DFT results

crystal, functional, specific heat c at room temperature [J/(g K)]
chalcopyrite cadmium tin phosphide, r2SCAN+rVV10, 0.310